DFT results

| Formula | Space group | System | Theory | Result |
|---|---|---|---|---|
| orthorhombic BaMg2O3 | Immm, no. 71 | -1.5% biaxial strain in the (010) plane | rigid-ion Morse (force field) | E_strained − E_unstrained 3.648 meV per atom; ⟨σ_∥⟩ (tension positive) -3.021 GPa |
| dwornikite (NiSO4·H2O) | - | - | r²SCAN | isotropic shear modulus 35.0 GPa; isotropic modulus of elasticity E 90.2 GPa; Poisson's ratio of a randomly oriented polycrystal 0.288; single-crystal elastic constant C11 174 GPa; single-crystal elastic constant C12 75.2 GPa; single-crystal elastic constant C13 42.9 GPa |
| monoclinic SrH(OH) | P21/m, no. 11 | - | AFQMC on cohesion (against r2SCAN) | AFQMC correction to E_coh -0.04 eV/atom |
| tetragonal Co3Pd5 | P4/mmm, no. 123 | +3% biaxial strain in the (001) plane, other dimensions held | TM | total magnetic moment per atom 0.9 Bohr magnetons per atom |